Q: What does r²SCAN and r²SCAN+rVV10 give for BaAu2SnSe3S in P1 (remark: signs depend on the cell's orientation)?
A: The electrooptic constant r11 is -5.55 pm/V, the electrooptic constant r13 is -3.12 pm/V, the electrooptic constant r22 is -2.91 pm/V, the electrooptic constant r43 is 2.32 pm/V, the electrooptic constant r32 is 1.97 pm/V and the electrooptic constant r31 is 1.67 pm/V.

Q: What does r²SCAN and r²SCAN+rVV10 give for In7Te10 (indium telluride) in R32 (remark: signs depend on the cell's orientation)?
A: The electrooptic constant r11 is -2.05 pm/V and the electrooptic constant r41 is -0.98 pm/V.

Task: estimate the r2SCAN result for ZnTiAs2O6 in Cm (remark: signs depend on the cell's orientation).
Answer: electrooptic constant r23 -0.20 pm/V, electrooptic constant r31 0.13 pm/V, electrooptic constant r42 0.07 pm/V and electrooptic constant r53 0.07 pm/V

Task: estimate the r²SCAN and r²SCAN+rVV10 result for Ca2MgAs2 (calcium magnesium arsenide) in Cmc21 (remark: signs depend on the cell's orientation).
Answer: electrooptic constant r23 1.72 pm/V, electrooptic constant r42 1.09 pm/V, electrooptic constant r13 0.51 pm/V, electrooptic constant r51 -0.45 pm/V and electrooptic constant r33 0.32 pm/V

Q: What does r2SCAN give for tetragonal chalcocite (copper(I) sulfide) (remark: signs depend on the cell's orientation)?
A: The electrooptic constant r41 is 0.34 pm/V.

Task: estimate the r2SCAN result for ordered Sc0.25Al0.75N in Cm (remark: signs depend on the cell's orientation).
Answer: electrooptic constant r23 -1.98 pm/V, electrooptic constant r42 -1.82 pm/V, electrooptic constant r53 -1.06 pm/V, electrooptic constant r31 -0.97 pm/V, electrooptic constant r11 -0.93 pm/V and electrooptic constant r33 0.55 pm/V

Q: What does r2SCAN give for BaB5O7F3 in Cmc21 (remark: signs depend on the cell's orientation)?
A: The electrooptic constant r51 is 1.46 pm/V, the electrooptic constant r13 is 1.10 pm/V, the electrooptic constant r33 is -0.81 pm/V, the electrooptic constant r42 is -0.42 pm/V and the electrooptic constant r23 is -0.17 pm/V.